Simulation summary

PET-OMat-S (machine-learned potential) run on cobalt monosilicide in C2/m finished: unit cell volume (Z = 8) = 189.8 Å³, volume per atom = 11.86 Å³
DFT-LDA run on Ni2PdPtSi2 in P4mm finished: conventional cell volume = 73.49 Å³, number of atoms in the cell = 6
PBEsol+D3 run on half-Heusler LiZnAs in F-43m finished: unit-cell volume (Z = 4) = 199.4 Å³, volume per atom = 16.61 Å³
r²SCAN run on As5La in P21/m finished: cell volume V = 292.7 Å³, number of atoms in the cell = 12, volume per atom = 24.39 Å³
PET-OMat-S (machine-learned potential) run on CuF8Fe2Sr in Cmmm (remark: doubtful: it relaxed to a cell whose proportions differ from the given one's by over 8%) finished: volume of the conventional unit cell = 342.6 Å³, number of atoms in the cell = 24, volume per atom = 14.27 Å³
r²SCAN run on Ga8Pd3Sm3 in Immm finished: unit cell volume = 517.7 Å³, number of formula units Z = 2
r²SCAN run on RbBi2F7 in Cmm2 finished: volume of the conventional unit cell = 360.8 Å³, number of atoms in the cell = 20
r²SCAN run on Cu2ZnSiTe2S2 in C2 finished: cell volume = 350.1 Å³, number of atoms in the cell = 16, volume per atom = 21.88 Å³
r²SCAN run on Cd5CuPd2 in Cmmm finished: conventional cell volume (Z = 2) = 279.7 Å³
r2SCAN+rVV10 run on CoNb4RuTa4 in Cmmm finished: unit cell volume (Z = 2) = 333.3 Å³
r²SCAN run on GePb2Si2 in R-3m finished: unit-cell volume (hexagonal axes) = 842.3 Å³, number of formula units Z = 6
HSE run on CuHf2Ta in P4/mmm finished: unit-cell volume = 75.75 Å³, number of atoms in the cell = 4